DFT results

| formula | space group | case | functional | remark | result |
|---|---|---|---|---|---|
| CBrN | Pmmn | at 2 GPa | HSE06+BSE | - | binding energy Eb of the lowest-energy direct exciton 1.790 eV; lowest bright exciton energy 4.514 eV; index of refraction n at a wavelength of 589 nm accounting for electron-hole attraction 1.892 |
| Bi₂FeLa₆ | P6̄2m | - | DFT-PBEsol | - | volume 29.9 Å^3/atom |
| Ir₅RuMg₂B₂ | P4/mbm | ruthenium-99 Mössbauer spectra | DFT-r2SCAN | - | Ru isomer shift δ (vs. Ru metal) -0.01 mm/s; Mössbauer quadrupole coupling of ruthenium 0.29 mm/s; principal component of the electric field gradient at the ruthenium site 3.73 ×10²¹ V/m²; Ru quadrupolar asymmetry parameter ηQ 0.00 |
| α-quartz GeO₂ | - | interstitial N (Nᵢ) diffusion, 3+ charge state | DFT-r2SCAN | this method missed its lab check | migration barrier along [0 0 1] 1.14 eV |
| AlInAsSb | Pmn2₁ | (100) surface, d_slab = 6.5 Å | DFT-HSE06 | - | theoretical E_gap 1.41 eV |
| ZnF3 | R-3c | - | DFT-r2SCAN | - | visible light transmittance of a 10 nm film 68 %; width of the photon-energy range with hyperbolic dispersion 0.00 eV; interband ε2 averaged over 800–2500 nm 11 |
| C24H24MnN6O8S2 | P-1 | - | r2SCAN+rVV10 | - | formation energy -0.28 eV per atom |
| Al₂PtHf₆ | P6̄2m | - | DFT-r2SCAN | has imaginary modes | softest phonon mode frequency (negative if unstable) -39 cm^-1; highest phonon frequency ω_max 318 cm^-1 |
| Mo₃Al₂O₁₂ | P2₁/c | - | BLYP | of the electrons alone, at long wavelengths | refr. index 1.76; linear birefringence 0.0230 |
| AuRuP | F4̄3m | - | MS1 | - | DOS near EF (about ±0.2 eV) 0.521 states/eV per atom; ⟨vF⟩ 4.463 10⁵ m/s |
| V₂HfO₇ | Pa3̄ | F dopant on an O site (F_O), 24d site (0.06, 0.7, 0.41) | r2SCAN with HSE06 band edges | further charges may be stable | (+/0) CTL above the VBM 3.17 eV; (+/0) CTL below the CBM 0.98 eV |
| USr₂K₃Se₆ | C2/m | - | r2SCAN+rVV10 | - | mean Bader effective charge QB of K 0.80 e; mean Bader effective charge QB of Sr 1.50 e; mean Bader effective charge QB of U 2.05 e; mean Bader effective charge QB of Se -1.24 e |